Simulation summary

CaNb₂IrPt in Fmm2, No. 42 was studied in DFT (r2SCAN), where its unit cell volume equals 419.3 Å³ and its number of formula units Z equals 4.
CrVNbN₃ in I4mm, No. 107 was studied in DFT (PBEsol) (remark: doubtful), where its conventional cell volume equals 111.4 Å³ and its number of atoms in the cell equals 12.
Within r2SCAN+D3(BJ), Ti₃V₃C₅N in P4/mmm, No. 123 is found to have a unit cell volume of 111.6 Å³ and a number of formula units Z of 1.
CuSCN in Pbca, No. 61 was studied in vdW-DF2, where its unit cell volume equals 579.5 Å³, its number of formula units Z equals 8 and its volume per atom equals 18.11 Å³.
Ce2N2BrCl in P4mm was studied in DFT (r2SCAN), where its volume of the unit cell equals 119.0 Å³ and its number of formula units Z equals 1.
Ca in I4/mmm was studied in DFT (r2SCAN), where its cell volume equals 86.87 Å³ and its number of atoms in the cell equals 2.
Within r2SCAN+U+rVV10, NiSb2F12 in P-1 is found to have a conventional cell volume of 188.7 Å³ and a number of formula units Z of 1.
Within optB88-vdW, BaCu₂As₂ in I4/mmm, No. 139 is found to have a volume of the unit cell (10 atoms) of 210.6 Å³ and a volume per atom of 21.06 Å³.
Within hybrid DFT (HSE06), NaInO₂ in R3m, No. 160 is found to have a unit cell volume (hexagonal axes, 12 atoms) of 153.0 Å³.
cubic perovskite CsCdCl₃ was studied in PBE+D3, where its conventional cell volume equals 149.1 Å³ and its number of atoms in the cell equals 5.
Co₄PtNi₄ in I4/mmm, No. 139 was studied in EAM (force field), where its cell volume (18 atoms) equals 202.5 Å³.
MgRh₈ in I4/mmm, No. 139 was studied in DFT (r2SCAN), where its unit cell volume (18 atoms) equals 252.2 Å³.
C₁₀H₁₈MnN₄O₁₀ in C2/m, No. 12 was studied in r2SCAN+U+rVV10, where its unit-cell volume equals 752.5 Å³ and its number of atoms in the cell equals 86.
Within r2SCAN+rVV10, P₄S₃ in Pnma, No. 62 is found to have a unit cell volume (Z = 4) of 681.0 Å³.
Within MACE-MPA-0+D3(BJ) (machine-learned potential), Y₆S₃Te₅Se in Cm, No. 8 is found to have a volume of the unit cell (30 atoms) of 882.7 Å³.
L12 MgPt₃ was studied in hybrid DFT (HSE06), where its unit cell volume equals 60.16 Å³, its number of atoms in the cell equals 4 and its volume per atom equals 15.04 Å³.
Within vdW-DF3-opt2, Ti₂MoWGe₄Si₄ in C222, No. 21 is found to have a conventional cell volume of 350.0 Å³, a number of atoms in the cell of 24 and a volume per atom of 14.58 Å³.
Gd₂CuO₄ in I4/mmm, No. 139 was studied in r2SCAN+U, where its unit cell volume (Z = 2) equals 179.1 Å³.
Ta₂V₂Si₄SbP₃ in I4mm, No. 107 was studied in BEEF-vdW, where its unit cell volume equals 363.4 Å³ and its number of formula units Z equals 2.
Mg₂AgZn₂Hg in C2/m, No. 12 was studied in BEEF-vdW, where its volume of the conventional unit cell (12 atoms) equals 234.9 Å³ and its volume per atom equals 19.58 Å³.
Within DFT (PBEsol), Pd₂GeSi in P4/mmm, No. 123 is found to have a unit-cell volume of 59.04 Å³ and a number of formula units Z of 1.
dolomite CaMg(CO3)2 in R-3 was studied in DFT (r2SCAN), where its unit cell volume (hexagonal axes) equals 319.2 Å³ and its number of formula units Z equals 3.
Ca₅Ni₄ in C2/m, No. 12 was studied in DFT (r2SCAN), where its volume of the unit cell (18 atoms) equals 412.6 Å³.
Pt₂InP in Pmn2₁, No. 31 was studied in PET-OMAD-S (machine-learned potential), where its volume of the unit cell (Z = 2) equals 134.4 Å³ and its volume per atom equals 16.80 Å³.